First-principles data

Task: estimate the r2SCAN result for rhombohedral GaAuO$_2$ (R-3m) (calculated at 600 K).
Answer: lattice thermal conductivity 9.6 W/(m K), isotopically pure lattice thermal conductivity 9.7 W/(m K), lattice thermal conductivity in 100 nm grains 6.8 W/(m K), lattice thermal diffusivity 3.0 mm²/s, isochoric heat capacity 3.23 MJ/(m³ K) and heat capacity weighted anharmonic linewidth percent of frequency 3.3

Task: estimate the r2SCAN result for tetragonal Ga$_2$MgSc (P4/mmm).
Answer: volume 17.9 Å³/atom

Task: estimate the r2SCAN result for LaScZn3 (Cmcm).
Answer: formation energy -0.34 eV/atom

Q: What does r²SCAN+U shifted to the HSE06 gap give for orthorhombic Fe$_2$K$_3$O$_4$ (Fdd2)?
A: The refractive index at 589 nm (along a) is 1.93, the refractive index at 589 nm (along b) is 1.92 and the refractive index at 589 nm (along c) is 1.91.

Task: estimate the r²SCAN+rVV10 result for monoclinic CdBF$_4$Br (C2/m).
Answer: energy above hull 66 meV/atom, cohesive energy 4.30 eV/atom and density 4.12 g/cm³

Q: What does r²SCAN with HSE06 band edges give for magnesium at the indium position in thortveitite-type indium pyrosilicate (remark: further charges may be stable)?
A: The zero phonon line (electron capture at charge 0) is 3.06 eV, the relaxation energy (electron capture at charge 0) is 1.31 eV, the mean phonon energy (electron capture at charge 0) is 71 meV, the lower bound on the Huang Rhys factor (electron capture at charge 0) is 18.4, the classical barrier to nonradiative capture (electron capture at charge 0) is 0.58 eV and the emission peak if radiative (electron capture at charge 0) is 1.75 eV.

Task: estimate the r²SCAN+rVV10 result for monoclinic Cs$_2$PO$_4$ (P2$_1$/m).
Answer: magnetic moment 0.14 μB/atom

Q: What does r2SCAN give for tetragonal Al$_3$Cu$_3$SiSe$_8$ (P-4)?
A: The lowest optical phonon at the zone centre (negative if imaginary) is 57.70 cm⁻¹.

Task: estimate the HSE06 result for triclinic SnAgF$_6$ (P-1).
Answer: calculated band gap 0.00 eV

Q: What does HSE06 give for orthorhombic Cu$_5$Ru (Cmmm) (under 5 GPa)?
A: The density of states within about 0.2 eV of the Fermi level is 0.391 states/eV per atom.

Q: What does HSE06 give for CsK3GaI5 (P1) (remark: doubtful: it includes the strain energy of another functional's geometry)?
A: The energy of mixing from K4GaI5 and Cs4GaI5 in the I4 structure is 10.34 meV/atom.

Task: estimate the r²SCAN+rVV10 with HSE06 band edges result for MgO(100) on a BaTe$_3$(001) substrate.
Answer: valence offset (film less substrate) -0.52 eV and conduction offset (film less substrate) 4.79 eV

Q: What does r²SCAN+rVV10 give for monoclinic C$_{14}$H$_{18}$Ag$_2$Br$_4$N$_2$ (P2$_1$/c)?
A: The mean Bader basin volume (Ag) is 22.2 Å³, the mean Bader basin volume (C) is 10.3 Å³, the mean Bader basin volume (N) is 10.8 Å³, the mean Bader basin volume (H) is 6.0 Å³ and the mean Bader basin volume (Br) is 37.6 Å³.

Task: estimate the r2SCAN result for SrZnOS (P212121).
Answer: energy above hull 42 meV/atom, cohesive energy 4.28 eV/atom and density 4.41 g/cm³

Q: What does r²SCAN+rVV10 give for In(110) deposited on trigonal Si$_3$N$_4$(10-10)?
A: The shortest distance across is 2.09 Å and the interface dipole is -0.71 eV.

Task: estimate the r2SCAN result for tetragonal Pd$_{12}$Zr$_3$Sc (P4/mmm).
Answer: states at the Fermi level 0.086 per eV per atom